Formula  Symmetry  Method  Remark  Result
platinum beryllium silicide (PtBeSi3)  Cm, #8  r2SCAN  -  magnetic moment 0.00 μB per formula unit
mercury beryllium selenide (Hg3BeSe4)  I-42m, #121  r²SCAN+rVV10  -  net magnetic moment 0.00 μB per formula unit
calcium cobalt germanide (CaCoGe2)  Cmcm, #63  r2SCAN  -  total spin moment 0.00 μB per formula unit
cesium iron indium chloride (CsFeInCl6)  C2, #5  r²SCAN+U+rVV10  -  magnetic moment 4.00 μB per formula unit
AcNi2  P6/mmm  r2SCAN  -  magnetic moment 0.00 μB per formula unit
Ba2Y2Bi3  R-3m  r²SCAN+rVV10  the magnetic order is undecided  net magnetic moment 1.00 μB per formula unit
nickel platinum silicide (Ni8Pt2Si)  C2/m, #12  r2SCAN  -  net magnetic moment 4.61 μB/formula unit
RbKRuBr6  C2  r²SCAN+rVV10  -  net magnetic moment 0.00 μB/formula unit
BaAcCrO4  I4mm  r²SCAN+U  -  magnetic moment per formula unit 0.00 μB
Ba6AgP2  P-31m  r²SCAN+rVV10  -  magnetic moment 0.80 μB per formula unit
SrCl2F8  I422, #97  r²SCAN+rVV10  -  net magnetic moment 0.00 μB/formula unit
Rb2AgSbTe4  I-42m, #121  HSE06  -  magnetic moment 0.00 μB per formula unit